With r²SCAN+U, we obtain for MnThV2O8 [I-4m2] a total magnetic moment of 0.00 μB per formula unit.

Calculations on Mo3Cr2MnB4 (molybdenum chromium manganese boride) [Amm2] with DFT-r2SCAN yield a total magnetization per formula unit of 0.00 μ_B.

With PBE+U, we obtain for LuTlNi6O8 (lutetium thallium nickel oxide) [Pm-3] (remark: another spin order may be lower) a net moment per formula unit of 9.50 μB.

With DFT-r2SCAN, we obtain for Pd5CdSe (palladium cadmium selenide) [P4/mmm] a magnetic moment per formula unit of 0.00 μB.

With DFT-HSE06, we obtain for Tl2MnSnCl6 (thallium manganese tin chloride) [R-3] (remark: not the ground state) a magnetic moment of 5.0 μB/formula unit.

Calculations on Ti9Be4C9 [R-3m] with DFT-r2SCAN yield a magnetic moment of 0.00 μB/formula unit.

Calculations on HfTa3Ga2 [Fmm2] with DFT-r2SCAN yield a total spin moment per formula unit of 0.00 μB.

Calculations on pyrochlore Ge2Lu2O7 [Fd-3m] with r²SCAN+U yield a magnetic moment of 0.00 μB per formula unit.

With r²SCAN+rVV10, we obtain for LuSBr [Pmmn] a total magnetic moment of 0.00 μB per formula unit.

With DFT-r2SCAN, we obtain for MgRh2IrO6 (magnesium rhodium iridium oxide) [R3] a magnetic moment per formula unit of 0.00 μB.

Calculations on TlFeCl4 [I41/a] with DFT-PBE yield a magnetic moment of 0.00 μB/formula unit.

With DFT-PBEsol, we obtain for CaCo2As2 (calcium cobalt arsenide) [I4/mmm] a total magnetization per formula unit of 1.22 μ_B.